Simulation summary

Ag3Cu4Hf4Pd in Pmm2
functional: DFT-r2SCAN
density: 11.74 g/cm^3
average nearest-neighbor distance: 2.745 Å

C15 Al2Ca
functional: vdW-DF-cx
bulk modulus B0: 59 GPa
lab value: bulk modulus = 47 GPa

In5GaTe4 in C2/m
functional: DFT (LDA)
average volume per atom: 28.1 A^3/atom

Ba3Sr2Mg2Au4 in P-3m1
functional: r2SCAN+rVV10
CIE 1976 lightness: 85
a*: 1
CIELAB yellow-blue coordinate b*: 1
C*: 1

C10H12F8 in P21/c
functional: r2SCAN+rVV10
convex hull distance ΔE_hull: 176 meV/atom
E_coh per atom: 4.50 eV/atom
density: 1.86 g/cm^3

Au9MnPd2 in P4/mmm
functional: DFT-r2SCAN
DOS at the Fermi level: 0.32 per eV per atom

MgPt2Ta in Pmm2
functional: DFT-r2SCAN
CIE 1976 lightness: 78
a*: 2
CIELAB yellow-blue coordinate b*: 8
C*: 8

CaCu2LaO5 in P4/mmm
functional: DFT-r2SCAN
DOS at the Fermi level: 0.070 per eV per atom